First-principles data

ZrTaS4 in P2/m was studied in r²SCAN+rVV10, where its unit-cell volume (6 atoms) equals 125.7 Å³.